tetragonal Sm5Tl4 in I4/mmm; r2SCAN; average surface energy of the equilibrium crystal shape: 0.90 J/m²; area fraction of the dominant facet family in the Wulff shape: 31 %; flatness of the minimum-surface-energy crystal shape: 1; Wulff shape elongation: 1.03; sphericity (Wulff construction): 0.95
Sr3Cu8Sn4 in P63mc; r2SCAN; partial DOS of Sr 4d states at E_F per eV and Sr atom: 0.39; partial DOS of Cu 3d states at E_F per eV and Cu atom: 0.10; partial DOS of Sn 5s states at E_F per eV and Sn atom: 0.029; partial DOS of Sn 5p states at E_F per eV and Sn atom: 0.56
triclinic C14H7NaO8 in P-1; HSE06; calculated band gap of the monolayer: 2.84 eV
cubic Au2SnY in Fm-3m; r2SCAN; calculated band gap E_g: 0.0 eV
trigonal Al3B in P-3m1; r2SCAN; cell volume per atom: 14 Å³ per atom
orthorhombic CaS4Y2 in Pnma, holes; r2SCAN + SOC; Seebeck coefficient at 300 K and a carrier concentration of 1e+18 cm⁻³: 511 uV/K; Seebeck coefficient at 300 K and a carrier concentration of 1e+19 cm⁻³: 315 uV/K; Seebeck coefficient at 300 K and a carrier concentration of 1e+20 cm⁻³: 134 uV/K; Seebeck coefficient at 300 K and a carrier concentration of 1e+21 cm⁻³: 30 uV/K
cubic Co6Y12Zn in Im-3; r2SCAN; cell volume per atom: 24 Å³ per atom
tetragonal ordered HgTe0.25Se0.5S0.25 in I-42m; r2SCAN+rVV10; DOS at E_F: 0.006 per eV per atom
rhombohedral Al4C6Hf3 in R-3m; Eliashberg theory (on r2SCAN's linear response, with PBEsol's spin-orbit correction); Sommerfeld coefficient γ (r2SCAN, SOC-corrected where applicable): 5.59 mJ/(mol K²); superconducting transition temperature from anisotropic Eliashberg theory in r2SCAN, including any correction for spin-orbit coupling: 0.0 K; electron-phonon coupling constant λ: 0.22; r2SCAN-based isotropic Migdal–Eliashberg critical temperature corrected for spin-orbit interaction where applicable: 0.0 K; λ × mean-squared phonon energy from r2SCAN (SOC correction included, if any): 662 meV²; logarithmically averaged phonon energy ħω_log: 37.8 meV
amorphous Co0.76Zr0.18P0.06; r2SCAN (remark: a learned potential made the glass); ρ: 8.152 g/cm^3; formation energy per atom (E_form): -0.116 eV per atom
tetragonal beryllium oxide (BeO) in P4_2/mnm, O self-interstitial (O_i); HSE06; (0/1+) CTL above the VBM: 0.86 eV; (0/1+) CTL below the CBM: 8.28 eV; (2−/0) CTL above the VBM: 4.64 eV; (2−/0) CTL below the CBM: 4.50 eV
Na2SrV4O12 in P4/nbm; r2SCAN; mass-specific isochoric heat capacity at 298 K: 0.666 J/g·K